First-principles data

We ran r2SCAN and r2SCAN+rVV10 on InCdPSe (R3m, no. 160) (remark: signs depend on the cell's orientation) and found that its electronic contribution to the Pockels coefficient r33 is -4.42 pm/V, its electronic contribution to the Pockels coefficient r22 is 2.84 pm/V, its electronic contribution to the Pockels coefficient r51 is 1.90 pm/V and its electronic contribution to the Pockels coefficient r13 is 1.87 pm/V.

We ran DFT (r2SCAN) on Ba2Ag2SeSF2 (P4mm) (remark: signs depend on the cell's orientation) and found that its electronic contribution to the Pockels coefficient r13 is -0.18 pm/V, its electronic contribution to the Pockels coefficient r33 is -0.10 pm/V and its electronic contribution to the Pockels coefficient r51 is -0.23 pm/V.

We ran r2SCAN and r2SCAN+rVV10 on AlCdAsSe (R3m, no. 160) (remark: signs depend on the cell's orientation) and found that its electronic contribution to the Pockels coefficient r33 is -2.77 pm/V, its electronic contribution to the Pockels coefficient r22 is 1.76 pm/V, its electronic contribution to the Pockels coefficient r51 is 1.33 pm/V and its electronic contribution to the Pockels coefficient r13 is 1.41 pm/V.